Computed values

trigonal Te; DFT (LDA); unit cell volume (3 atoms) 92.94 Å³
Ag5Hg4P8Cl5 (No. 12); DFT-r2SCAN; unit cell volume (Z = 2) 977.7 Å³
La3AlCl3 (No. 221); r2SCAN+rVV10; unit cell volume (Z = 1) 214.1 Å³; volume per atom 30.58 Å³
Re2Ir (No. 62); DFT-r2SCAN; unit cell volume (12 atoms) 173.0 Å³
LaCuO3 (No. 40); DFT-HSE06; unit cell volume (20 atoms) 276.9 Å³; volume per atom 13.84 Å³
YNbO4 (P-4m2); DFT (LDA); unit cell volume 66.67 Å³; number of atoms in the cell 6
CsRbAu2SSe (No. 6); DFT-PBEsol (remark: doubtful: it relaxed to a cell whose proportions differ from the given one's by over 8%); unit cell volume 217.4 Å³; number of formula units Z 1
zircon-type TmVO4; PBE+U; unit cell volume 319.7 Å³; number of formula units Z 4
VSnSSe3 (No. 6); BEEF-vdW; unit cell volume 152.1 Å³; number of formula units Z 1; volume per atom 25.35 Å³
CuGe2P3 (No. 44); DFT-r2SCAN; unit cell volume 229.6 Å³; number of formula units Z 2
AgPd3Se6 (No. 11); DFT-r2SCAN; unit cell volume 446.6 Å³; number of formula units Z 2; volume per atom 22.33 Å³
AgRh (No. 123); DFT-PBEsol; unit cell volume (2 atoms) 30.20 Å³
vacancy-ordered double perovskite Rb2SnCl6; PBEsol+D3; unit cell volume 1021 Å³; number of atoms in the cell 36
NaTlPtS2 (No. 36); DFT-PBE; unit cell volume (Z = 4) 465.8 Å³; volume per atom 23.29 Å³
SnSi2O6 (C2); DFT-PBEsol; unit cell volume (Z = 2) 254.7 Å³; volume per atom 14.15 Å³
Gd2Co2Br (No. 187); DFT-r2SCAN; unit cell volume 111.9 Å³; number of atoms in the cell 5